Computed values

Formula; Space group; Theory; Remark; Result
PbTiO2Te; I4mm; MACE-MPA-0 (machine-learned potential); doubtful: it relaxed to a cell whose proportions differ from the given one's by over 8%; "unit-cell volume 185.1 Å³; number of formula units Z 2"
MgK2SiSe4; I-42m; CAM-B3LYP; -; "unit-cell volume 505.4 Å³; number of formula units Z 2"
Bi2NiO5; I4/mmm; r2SCAN+U+rVV10; -; "unit-cell volume 191.0 Å³; number of atoms in the cell 16"
NaReO4; I41/amd; r²SCAN; -; "unit-cell volume 368.9 Å³; number of atoms in the cell 24; volume per atom 15.37 Å³"
Ba2CaLaSb3; Pnma; r2SCAN+rVV10; -; "unit-cell volume (28 atoms) 1082 Å³; volume per atom 38.65 Å³"
MnHfBr6; P-31c; r2SCAN+U+rVV10; -; "unit-cell volume (16 atoms) 476.0 Å³; volume per atom 29.75 Å³"
LaBi2Pb; P4/mmm; GGA-PBEsol; -; unit-cell volume (4 atoms) 119.7 Å³
ZrTiN2; P-6m2; OFR2; -; unit-cell volume (4 atoms) 42.77 Å³
YPdZn; Cmcm; r2SCAN+SOC; -; "unit-cell volume 232.8 Å³; number of atoms in the cell 12"
Ag2PbS3; Cmc21; LDA; -; unit-cell volume (Z = 4) 577.0 Å³
RuRh5Pd4Al8Ge2; I-4m2; r²SCAN; -; unit-cell volume (Z = 2) 607.6 Å³
K2CdZnAs2; P-6m2; r²SCAN; -; "unit-cell volume 169.5 Å³; number of formula units Z 1"
Ti4TaV3Mn2; Amm2; r²SCAN; -; "unit-cell volume 290.2 Å³; number of formula units Z 2"
LiBiTe2; Cm; r2SCAN+D4; -; unit-cell volume (Z = 6) 728.9 Å³
NaTaSeF4; Cc; r2SCAN+rVV10; -; "unit-cell volume 502.6 Å³; number of atoms in the cell 28; volume per atom 17.95 Å³"
ScZn2SbO6; R3; r2SCAN+rVV10; -; "unit-cell volume (hexagonal axes) 330.0 Å³; number of atoms in the cell 30"
BiNbO4; I41/a; GGA-PBEsol; -; "unit-cell volume (24 atoms) 316.8 Å³; volume per atom 13.20 Å³"
GeSi3; C2/m; r2SCAN+rVV10; -; "unit-cell volume 329.8 Å³; number of formula units Z 4; volume per atom 20.61 Å³"
Mg3ZnS4; P-43m; vdW-DF2; -; "unit-cell volume 184.4 Å³; number of formula units Z 1; volume per atom 23.05 Å³"
Sn2GeSi; P3m1; r²SCAN; -; "unit-cell volume 111.8 Å³; number of formula units Z 1"
Ti2VSiP5; P212121; r2SCAN+rVV10; -; "unit-cell volume 493.2 Å³; number of atoms in the cell 36"
Tl2TeCl6; Fm-3m; GGA-PBEsol; -; "unit-cell volume (36 atoms) 1009 Å³; volume per atom 28.02 Å³"
HgS; P42/mnm; r²SCAN; -; "unit-cell volume 219.9 Å³; number of formula units Z 4; volume per atom 27.49 Å³"
Ta4AlGe; I422; GGA-PBEsol; -; "unit-cell volume 199.2 Å³; number of formula units Z 2"
olivine-type Mn2SnSe4; -; r2SCAN+rVV10; -; "unit-cell volume 680.7 Å³; number of formula units Z 4"
Mg6SSe5; P31m; r²SCAN; -; "unit-cell volume (Z = 1) 306.5 Å³; volume per atom 25.55 Å³"
Gd6ReC3; C2/m; r²SCAN; -; "unit-cell volume 453.8 Å³; number of formula units Z 2"
TiNF; F-43m; GGA-PBEsol; -; unit-cell volume (Z = 4) 115.8 Å³
Ga4NP2As; R3m; r²SCAN; -; unit-cell volume (hexagonal axes, 24 atoms) 445.5 Å³
Y4Ni3PtSb4; P-43m; r2SCAN+rVV10; -; unit-cell volume (Z = 1) 259.4 Å³
TiPtSi; F-43m; GGA-PBE; -; unit-cell volume (Z = 4) 205.6 Å³
Li8Pr7Ge10; Cmmm; r²SCAN; -; "unit-cell volume 1043 Å³; number of atoms in the cell 50; volume per atom 20.86 Å³"